DFT results

Sr2Ir3ZnGe4 (P-4m2)
functional: r2SCAN
minimum iridium–germanium bond distance d_min: 2.50 Å
minimum zinc–germanium bond distance d_min: 2.56 Å
minimum strontium–germanium bond distance d_min: 3.29 Å

half-Heusler NbIrSn
functional: r2SCAN
B/G: 2.39
longitudinal acoustic velocity: 5.09 km/s
transverse acoustic velocity: 2.64 km/s
Debye sound velocity v_D: 2.95 km/s
Θ_D: 325 K
κ_min: 0.79 W m-1 K-1

TaNi2Al5 (I4/mmm)
functional: MACE-MPA-0 (machine-learned potential)
elastic constant C44: 102.1 GPa
Voigt-Reuss-Hill Poisson ratio ν_VRH: 0.267
aggregate compressional wave velocity V_P: 6.355 km/s
transverse sound velocity v_t of the polycrystalline aggregate: 3.583 km/s
Debye temperature (elastic): 492.9 K

Ca2Ta2O7(110) [Fd-3m] on top of CsAu(110) [Pm-3m]
functional: r²SCAN+rVV10
interfacial work of separation: 0.71 J/m²
shortest interatomic distance across the interface: 2.60 Å
interfacial dipole: 1.11 eV

Sr3Lu2O5Br2 (I4/mmm)
functional: r2SCAN
theoretical VBM–CBM gap: 3.80 eV

AgAuGaAlTe4 (I-4), temperature: 600, bands: hse06, carriers: holes, doping: 19
functional: strained cells' levels (r²SCAN, without spin-orbit coupling)
deformation potential E_def of the valence band: 2.1 eV

Hg3CdS4 (I-42m)
functional: r²SCAN + spin-orbit coupling
remark: The undoped crystal's own electrons and holes change the coefficient by 10 μV/K or more up to 10¹⁸ per cm³ at 300 K, up to 10¹⁹ at 600 K and up to 10²⁰ at 900 K, and the second set's often at heavier doping and lower temperature too. Those values, of which some even have their sign reversed, hang on the gap, and on giving electrons and holes the same relaxation time. r2SCAN usually makes a gap too narrow. HSE06 gives these bands a gap of 0.82 eV
thermopower S (undoped, a direction, 300 K): -262 μV/K
thermopower S (undoped, a direction, 600 K): -129 μV/K
thermopower S (undoped, a direction, 900 K): -90 μV/K
intrinsic S_cc(300 K): -262 μV/K
intrinsic S_cc(600 K): -130 μV/K
intrinsic S_cc(900 K): -91 μV/K

Ba2YRu0.25Ir0.75O6 (Fm-3m), disordered solid solution
functional: r2SCAN
ΔH_f: -2.66 eV/atom

europium oxysulfate (Eu2O2(SO4)) (C2/c)
functional: HSE06
theoretical minimum direct band gap: 3.00 eV

anatase titania, Li at the Ti position
functional: r²SCAN with HSE06 band edges
number of unpaired electrons in the +2 charge state: 1
number of unpaired electrons in the 0 charge state: 1
number of unpaired electrons in the -1 charge state: 0.00
number of unpaired electrons in the -3 charge state: 0.00

Co2CuAl3 (P4/mmm)
functional: r2SCAN
remark: metallic, and in good metals electrons carry most of the heat
B/G: 1.57
longitudinal acoustic velocity: 6.98 km/s
transverse acoustic velocity: 4.10 km/s
Debye sound velocity v_D: 4.54 km/s
Θ_D: 592 K
κ_min: 1.6 W m-1 K-1

Ni3Zn (Pm-3m), neutral Ni monovacancy
functional: r2SCAN
vacancy-induced change in total magnetic moment: -0.34 Bohr magnetons

NiRuSbO6 (P-31c), temperature: 300 K
functional: r²SCAN+U
κ_L along a: 13 W m-1 K-1
κ_lat (b axis): 13 W m-1 K-1
κ_lat (c axis): 7.7 W m-1 K-1

interface between Cu(001) and YF3(111) (β-YF3 structure)
functional: r²SCAN+rVV10 with HSE06 band edges
E_c − E_F at the interface: 3.95 eV

Pt2ZnGa (P4/mmm)
functional: r2SCAN
absorption cross section per particle volume (C_abs/V) for a small sphere immersed in water, 400 to 700 nm: 18 μm²/μm³
absorption cross section per particle volume (C_abs/V) for a small sphere immersed in water, 700 to 1350 nm: 6.6 μm²/μm³

Au3SbS3 (R3c), temperature: 300 K
functional: r2SCAN
median mean free path of heat-carrying phonons: 18 nm
v_median of heat-carrying phonons: 1.1 km/s
median phonon lifetime (heat-carrying modes): 16 ps